DFT results

formula, symmetry, functional, volume of the conventional unit cell (Z = 2) [Å³], volume per atom [Å³]
Al-Pb compound Al4Pb, "I4/m, tetragonal", mBEEF, 193.2, 19.32